DFT results

YLu$_{15}$O$_{16}$Se$_{8}$ (Cm, monoclinic) was studied in r2SCANh, where its cell volume V (80 atoms) equals 1301 Å³ and its volume per atom equals 16.26 Å³. SnRuCoV (F-43m, cubic) was studied in r2SCAN, where its cell volume V (Z = 4) equals 229.4 Å³ and its volume per atom equals 14.34 Å³.